First-principles data

Q: What does r2SCAN+rVV10 give for a neutral H_{i} center in ZrBaSiO5 in C2/c, monoclinic (supercell of 32 atoms)?
A: The total spin magnetic moment of the cell is 1 Bohr magnetons.

Task: estimate the r2SCAN+U result for MnNa2P5O15 in P2_1/m, monoclinic.
Answer: electron density-of-states effective mass 20 mₑ, N_c at 300 K 2.3e+21 cm^-3, E(next same-spin CB) − E(lowest CB) 0.00 eV, effective mass of a hole (m*_h) 23 mₑ, hole density-of-states effective mass 18 mₑ and effective DOS N_v (T = 300 K) 1.9e+21 cm^-3

Q: What does r2SCAN+rVV10 give for Mn3MgSe4 in Pmn2_1, orthorhombic (300 K)?
A: The lattice thermal conductivity κ_L is 7.6 W m-1 K-1, the phonon thermal conductivity of the isotopically pure crystal is 7.8 W m-1 K-1, the lattice thermal conductivity at a grain size of 100 nm is 3.8 W m-1 K-1, the thermal diffusivity of the lattice is 4.9 mm²/s, the constant-volume volumetric heat capacity ρc_v is 1.55 MJ/(m³ K) and the specific-heat-weighted anharmonic phonon linewidth in percent of frequency is 1.5.

Q: What does r²SCAN give for HfLu2N3 in P-3m1, trigonal (with the lattice vectors of Y2HfN3) (remark: without LO-TO splitting)?
A: The highest-frequency Γ mode without LO–TO splitting is 487 1/cm.

Q: What does r2SCAN+rVV10 give for Zn(0001) on C(0001) (graphite structure) (remark: this method failed its lab check)?
A: The ideal work of separation is 0.42 J/m^2, the work of adhesion W_ad (at most 2γ_metal) is 0.42 J/m^2 and the Young's contact angle is 106 °.

Q: What does r²SCAN give for ScCuLa2S5 in Cmc2_1, orthorhombic?
A: The bulk modulus is 82 GPa.

Task: estimate the r2SCAN+rVV10 with HSE06 band edges result for a Si_{i} center in Al2SiTe in I-42d, tetragonal.
Answer: double donor level (+2/+1) above E_v 0.62 eV, double donor level (+2/+1) below E_c 0.96 eV, donor level (+1/0) above E_v 0.96 eV and donor level (+1/0) below E_c 0.62 eV

Q: What does r²SCAN give for purple plague (AuAl2) in Fm-3m?
A: The ΔE_f is -0.48 eV atom⁻¹.
Experiment gives it a formation enthalpy of -30.2 kcal/mol (298 K).

Q: What does r2SCAN+rVV10 give for a HfSiS(001)/ZrSiS(001) stack?
A: The ideal work of separation is 1.23 J/m^2, the smallest cross-interface atomic separation is 2.80 Å and the contact potential across the interface is -0.0665 eV.

Q: What does r2SCAN with HSE06 band edges give for an As_{Se} center in ullmannite-type IrSbSe (at the defect's most favorable μ limit)?
A: The E_f(q = 0, E_F = E_VBM) is 1.27 eV and the E_f(q = -1, E_F = E_VBM) is 1.28 eV.

Q: What does r²SCAN give for Mn3Al10 in P63/mmc (at 300 K) (remark: metallic, and in good metals electrons carry most of the heat; the lattice part leaves out scattering by electrons, so may be too high)?
A: The phononic part of the thermal conductivity for heat flow along the crystallographic a axis is 5.9 W m-1 K-1, the b-axis lattice thermal conductivity is 5.9 W m-1 K-1 and the lattice thermal conductivity along [001] is 6.0 W m-1 K-1.

Q: What does r²SCAN give for Rh6ScSiP3 in P-6, hexagonal?
A: The absorption cross section per particle volume (C_abs/V) for a small sphere immersed in water, 400 to 700 nm is 12 μm²/μm³ and the absorption cross section per particle volume (C_abs/V) for a small sphere immersed in water, 700 to 1350 nm is 4.6 μm²/μm³.

Q: What does r2SCAN+rVV10 give for Cd2P2Se6 in C2/m, monoclinic?
A: The volume per atom is 25.2 Å3/atom.

Task: estimate the r²SCAN result for delta′-SrSiO3 in P21/c (at 300 K).
Answer: lattice contribution to the thermal conductivity along a within one grain of size 100 nm 1.9 W m-1 K-1, b-axis lattice thermal conductivity of a single 100 nm grain 1.8 W m-1 K-1 and κ_L along c in a single 100 nm grain 1.8 W m-1 K-1

Task: estimate the r2SCAN with HSE06 band edges result for a Mg_{Al} center in Al2AsP in P-4m2, tetragonal (at the defect's most favorable μ limit) (remark: further charges may be stable).
Answer: E_f(q = 0, E_F = E_VBM) 1.23 eV and E_f(q = -1, E_F = E_VBM) 1.73 eV

Task: estimate the r²SCAN result for CaYIrPd in F-43m (remark: metallic, and in good metals electrons carry most of the heat).
Answer: ratio of bulk modulus to shear modulus 2.73, speed of sound (longitudinal) 4.09 km/s, shear wave velocity 2.03 km/s, mean sound velocity v_m 2.28 km/s, Debye temp. 249 K and theoretical minimum κ_L 0.61 W m-1 K-1

Q: What does r²SCAN give for SiSeS in P21/c?
A: The bulk modulus is 11 GPa.

Task: estimate the HISS result for the (11-20) surface of Co3Ru in P-6m2, hexagonal (5.1 Å slab) (remark: doubtful).
Answer: workfunction 4.37 eV

Task: estimate the r²SCAN result for Cu4BrCl5 in Pmmn, orthorhombic.
Answer: distance to the convex hull 16 meV/atom, atomisation energy per atom 2.99 eV atom⁻¹ and ρ 3.99 g/cm^3

Q: What does r²SCAN give for a neutral v_{V} center in V8N in P4_2/mnm, tetragonal (8i site at (0.11, 0.63, 0), V-rich conditions)?
A: The defect formation energy without geometry optimisation is 3.51 eV and the variation of the total magnetic moment is 0.0 Bohr magnetons.

Q: What does r²SCAN give for Co2YBGe in I4mm, tetragonal?
A: The density of states within about 0.2 eV of the Fermi energy is 0.452 states/eV per atom.

Q: What does r²SCAN give for the Al 2p core level of AlGaSb2 in P-4m2, tetragonal (reference: aluminium, in space group 225)?
A: The binding energy below the valence band edge is 72.90 eV, the core-level shift is 0.20 eV, the initial-state CLS is -0.14 eV and the final-state screening contribution to the chemical shift is 0.34 eV.

Task: estimate the r²SCAN result for Ru2YGe2 in I4/mmm, tetragonal.
Answer: real part ε_1 of the complex permittivity for 633 nm light 5.1 and imaginary dielectric function ε_2(633 nm) 16

Q: What does r²SCAN give for ZrMg5 in C2/m, monoclinic (remark: metallic, and in good metals electrons carry most of the heat)?
A: The ratio of bulk modulus to shear modulus is 1.86, the speed of sound (longitudinal) is 5.56 km/s, the shear wave velocity is 3.11 km/s, the mean sound velocity v_m is 3.46 km/s, the Debye temp. is 366 K and the theoretical minimum κ_L is 0.82 W m-1 K-1.